Calculated properties

Q: What does r²SCAN give for Hf1 Pd9 Zr2 in P4/mmm?
A: The stiffness matrix element C11 is 273 GPa, the stiffness matrix element C12 is 150 GPa, the stiffness matrix element C13 is 148 GPa, the stiffness matrix element C33 is 273 GPa, the stiffness matrix element C44 is 98.3 GPa and the stiffness matrix element C66 is 98.8 GPa.

Task: estimate the r²SCAN result for a neutral O vacancy defect in O11 Se3 V2 in P2₁/c (site 4e at 0.45 0.17 0.07, O-rich).
Answer: unrelaxed defect formation energy 2.41 eV and change in net magnetisation 0.0 μB

Task: estimate the r²SCAN+rVV10 result for cubic Ca₃SnO(110) on a tetragonal ZnSnP₂(110) substrate.
Answer: work of separation 1.40 J m-2 and shortest film–substrate distance 2.72 angstrom

Q: What does r²SCAN+rVV10 give for cubic ScPt₃(100) on a bcc W(110) substrate, coincidence cell 3?
A: The work of separation is 5.14 J m-2, the shortest film–substrate distance is 2.51 angstrom and the work function of ScPt₃ minus that of W is 0.254 eV.

Q: What does r²SCAN give for Ba2InGe in Amm2?
A: The free-carrier plasma frequency is 1.79 eV, the rms Fermi velocity ⟨v_F²⟩^(1/2) is 3.23 ×10⁵ m/s, the resistivity–mean free path product (ρλ) is 55.3 ×10⁻¹⁶ Ω m², the minimum plasma energy ħω_p is 0.76 eV, the maximum Drude plasma frequency is 2.33 eV and the best-axis ρλ is 35.1 ×10⁻¹⁶ Ω m².

Q: What does r²SCAN+rVV10 shifted to the HSE06 gap give for Au1 Na1 Se3 U1 in Cmcm?
A: The calculated optical absorption onset relative to Eg is 0.25 eV, the direct contribution to the absorption coefficient at 589 nm is 6.0 per μm and the theoretical maximum power conversion efficiency of a 0.5 μm thick solar cell from direct absorption is 20.2 %.

Task: estimate the r²SCAN+rVV10 result for Cl2 I4 Tc1 Tl2 in C2/m.
Answer: V/N 33 Å^3/atom

Task: estimate the r²SCAN+rVV10 result for ordered HgTe₀.₅S₀.₅ in P4̄m2.
Answer: n(Hg 5d) per atom summed over filled states 10, Hg 5d-band center vs. EF (occupied states) -6.92 eV, n(Te 5s) per atom summed over filled states 1.9, Te 5s-band center vs. EF (occupied states) -11.25 eV, n(Te 5p) per atom summed over filled states 4.8 and Te 5p-band center vs. EF (occupied states) -2.37 eV

Q: What does r²SCAN give for Dy2 Ni1 Sn6 in Cmmm?
A: The unscreened Drude plasma energy is 4.50 eV, the lowest bare plasma energy over all polarisations is 2.55 eV, the lowest plasmon frequency is 14.21 eV, the plasmonic figure of merit −ε′/ε″ at 633 nm is 0.17, the solar absorptance αs (opaque) is 39 % and the luminous transmittance T_lum for a 10 nm thin film is 21 %.

Task: estimate the r²SCAN result for ordered Hf₀.₇₅Ti₀.₂₅Pd₃ in P4/mmm.
Answer: magnetic moment 0.0 Bohr magnetons per atom

Q: What does r²SCAN give for Mo1 Nb3 W2 in Cmmm?
A: The resistivity–mean free path product along the worst axis is 8.10 ×10⁻¹⁶ Ω m².

Q: What does r²SCAN give for Al2 As4 Ca3 in Pnnm (at 300 K)?
A: The a-axis κph within one 100 nm crystallite is 1.8 W m-1 K-1, the lattice thermal conductivity along the b axis within a single 100 nm grain is 2.1 W m-1 K-1 and the intragranular κ_lat along the c axis (grain size 100 nm) is 5.0 W m-1 K-1.

Q: What does r²SCAN give for Pd1 Pt1 Zn1 in Cm?
A: The resistivity–mean free path product along the worst axis is 17.5 ×10⁻¹⁶ Ω m².

Task: estimate the r²SCAN result for Hf1 Zr8 in I4/mmm.
Answer: ε1 at 633 nm -5.1 and ε2 at 633 nm 17

Task: estimate the r²SCAN result for KZnGaF6 in Imma.
Answer: Ga–F nearest-neighbor distance 1.87 angstrom, Zn–F nearest-neighbor distance 1.96 angstrom and K–F nearest-neighbor distance 2.73 angstrom

Task: estimate the LDA result for As1 P1 Sc2 Se8 in P1 (remark: doubtful: it includes the strain energy of another functional's geometry).
Answer: formation energy per atom -0.6 eV atom⁻¹